DFT results

* Cs2CuAs [Cmcm], gap: HSE06, wavelength: 589, thickness: 500: r2SCAN with independent particles and HSE06's gap independent-particle electronic dielectric constant 6.39
* CsMgP [P4/nmm], gap: HSE06, wavelength: 589, thickness: 500: r2SCAN+rVV10 with independent particles and HSE06's gap independent-particle electronic dielectric constant 6.09
* Li2B2S5 [Cmcm]: r2SCAN+rVV10 with independent particles and HSE06's gap independent-particle electronic dielectric constant 4.35, Abbe number Vd 17.6, difference in optical absorption threshold between polarizations 0.07 eV, α(589 nm) 0.00 per μm
* CsGa3 [I-4m2]: r2SCAN with independent particles and r2SCAN's gap independent-particle electronic dielectric constant 29.11, difference in optical absorption threshold between polarizations 0.13 eV
* 3R-CCl2Lu2: r2SCAN+D4 with independent particles and r2SCAN+D4's gap independent-particle electronic dielectric constant 7.15, difference in optical absorption threshold between polarizations 0.41 eV
* hexagonal K3Sb: r2SCAN+rVV10 with independent particles and r2SCAN+rVV10's gap independent-particle electronic dielectric constant 6.71, difference in optical absorption threshold between polarizations 0.10 eV
* CdK2O6Se2 [R-3m]: r2SCAN with independent particles and HSE06's gap independent-particle electronic dielectric constant 3.14, Abbe number Vd 39.5, difference in optical absorption threshold between polarizations 0.11 eV, α(589 nm) 0.00 per μm
* Ge2OSr [P6_3mc]: r2SCAN with independent particles and r2SCAN's gap independent-particle electronic dielectric constant 10.58, difference in optical absorption threshold between polarizations 1.45 eV